{"formula": "C10H4Cl4O2", "sg": "I41/a", "xc": "r2SCAN+rVV10", "formation energy relative to the convex hull [meV/atom]": 520, "E_coh [eV per atom]": 4.81, "crystallographic density D_x [g/cc]": 1.71}
{"formula": "Ca2GaScTe5", "sg": "Cmc21", "xc": "r2SCAN+rVV10", "formation energy relative to the convex hull [meV/atom]": 53, "E_coh [eV per atom]": 4.00, "crystallographic density D_x [g/cc]": 5.15, "energy of formation including the spin-orbit interaction [eV per atom]": -1.305}